Simulation summary

Compound  Space group  Case  Theory  Remark  Calculated direct band gap [eV]
Na2PbSnCl6  R3  -2% uniaxial strain along [0001]  HSE06  -  4.430
triclinic HfSr4Ge3O12  #2  on the lattice of Ca4HfGe3O12  DD-RSH-CAM  -  6.476
monoclinic ordered Hf0.5Ti0.5S2  #4  -  SCAN+rVV10  -  0.900
monoclinic GaSeI  #11  -  PBEsol+D3(BJ)  doubtful: it relaxed to a cell whose proportions differ from the given one's by over 8%  0.811
Sr4SbTe2Cl  I4/mmm  -  HSE06  -  1.805
rhombohedral TiLa2CaO6  #148  -  HSE06  -  5.078
monoclinic Bi2Sb2SSeTe4  #8  +2% uniaxial strain along [001], other dimensions held  HSE06+D3(BJ)  -  0.764
trigonal AlCaSiH  #156  -  HSE06  -  1.704
trigonal Ag2SrS2  #164  -  rSCAN  -  1.226
orthorhombic HfZnCu2S4  #31  -  PBEsol  -  1.428
tetragonal MgBa2S2Br2  #139  +2% biaxial strain in the (100) plane, other dimensions held  HSE06  -  3.722
tetragonal RbCaCl3 (rubidium calcium chloride)  #127  (100)-oriented surface, 7.4 Å film  HSE12  -  6.765